Calculated properties

Compound  Symmetry  Functional  Remark  net magnetization [μ_B/atom]
Cu2NiO3  Pmmn  DFT-HSE06  not the ground state  0.67